Simulation summary

crystal	space group	method	result
ScTi	#38	r²SCAN	energy above hull 80 meV/atom; cohesive energy 4.28 eV/atom; states at Fermi level 1.06 per eV per atom; unenhanced Sommerfeld coefficient 4.98 mJ/(mol K²); density 3.68 g/cm³
AuLa2Pd4Si3	#115	r²SCAN	energy above hull 71 meV/atom; cohesive energy 5.01 eV/atom; states at Fermi level 0.55 per eV per atom; unenhanced Sommerfeld coefficient 13.0 mJ/(mol K²); density 8.57 g/cm³; formation energy with spin-orbit coupling -0.847 eV/atom
Ag3Ga2Sr	#191	r²SCAN	energy above hull 68 meV/atom; cohesive energy 2.91 eV/atom; states at Fermi level 0.42 per eV per atom; unenhanced Sommerfeld coefficient 5.88 mJ/(mol K²); density 7.31 g/cm³
In2S6TiZr2	#12	r²SCAN	energy above hull 43 meV/atom; cohesive energy 4.88 eV/atom; states at Fermi level 0.23 per eV per atom; unenhanced Sommerfeld coefficient 6.1 mJ/(mol K²); density 4.22 g/cm³
Ir3MgRh4	#12	r²SCAN	energy above hull 31 meV/atom; cohesive energy 5.74 eV/atom; states at Fermi level 0.82 per eV per atom; unenhanced Sommerfeld coefficient 15.52 mJ/(mol K²); density 14.95 g/cm³; formation energy with spin-orbit coupling -0.144 eV/atom
Ag4Mg2F9	C2/c	r²SCAN	energy above hull 70 meV/atom; cohesive energy 3.72 eV/atom; states at Fermi level 0.43 per eV per atom; unenhanced Sommerfeld coefficient 15.2 mJ/(mol K²); density 5.19 g/cm³
AlHfRu2	#123	r²SCAN	energy above hull 4 meV/atom; cohesive energy 6.44 eV/atom; states at Fermi level 0.50 per eV per atom; unenhanced Sommerfeld coefficient 4.72 mJ/(mol K²); density 11.22 g/cm³; formation energy with spin-orbit coupling -0.804 eV/atom
NiRh2Y4	#166	r²SCAN	energy above hull 39 meV/atom; cohesive energy 5.19 eV/atom; states at Fermi level 0.47 per eV per atom; unenhanced Sommerfeld coefficient 7.77 mJ/(mol K²); density 6.59 g/cm³
CoFe3Rh12	#123	r²SCAN	energy above hull 24 meV/atom; cohesive energy 5.32 eV/atom; states at Fermi level 0.79 per eV per atom; unenhanced Sommerfeld coefficient 29.8 mJ/(mol K²); density 11.3 g/cm³
AuC2Nb4Sn	#187	r²SCAN	energy above hull 3 meV/atom; cohesive energy 6.43 eV/atom; states at Fermi level 0.46 per eV per atom; unenhanced Sommerfeld coefficient 8.72 mJ/(mol K²); density 9.56 g/cm³; formation energy with spin-orbit coupling -0.483 eV/atom
BGa2Ir2Sr2	#12	r²SCAN	energy above hull 0.0 meV/atom; cohesive energy 4.91 eV/atom; states at Fermi level 0.44 per eV per atom; unenhanced Sommerfeld coefficient 7.21 mJ/(mol K²); density 8.03 g/cm³; formation energy with spin-orbit coupling -0.656 eV/atom
Ca2GaZn6	#164	r²SCAN	energy above hull 63 meV/atom; cohesive energy 2.04 eV/atom; states at Fermi level 0.34 per eV per atom; unenhanced Sommerfeld coefficient 7.20 mJ/(mol K²); density 5.47 g/cm³
Sc2Ni3In5	Cmc21	r²SCAN	energy above hull 52 meV/atom; cohesive energy 3.76 eV/atom; states at Fermi level 0.50 per eV per atom; unenhanced Sommerfeld coefficient 11.9 mJ/(mol K²); density 7.54 g/cm³
Co2IrNi8	#12	r²SCAN	energy above hull 16 meV/atom; cohesive energy 4.89 eV/atom; states at Fermi level 0.92 per eV per atom; unenhanced Sommerfeld coefficient 23.8 mJ/(mol K²); density 10.73 g/cm³; formation energy with spin-orbit coupling 0.000 eV/atom
FeTi4Te8	C2/m	r2SCAN+rVV10	energy above hull 41 meV/atom; cohesive energy 4.16 eV/atom; states at Fermi level 0.45 per eV per atom; unenhanced Sommerfeld coefficient 13.8 mJ/(mol K²); density 6.42 g/cm³; formation energy with spin-orbit coupling -0.721 eV/atom
CHfTeZr	#164	r²SCAN	energy above hull 67 meV/atom; cohesive energy 6.48 eV/atom; states at Fermi level 0.20 per eV per atom; unenhanced Sommerfeld coefficient 1.84 mJ/(mol K²); density 9.50 g/cm³; formation energy with spin-orbit coupling -0.991 eV/atom